Calculated properties

Mg5PdSn [P4/mmm, No. 123] / r²SCAN+SOC / unit-cell volume (7 atoms) 147.8 Å³
AsGaInP [Pmm2, No. 25] / PBEsol / unit-cell volume 95.82 Å³ / number of formula units Z 1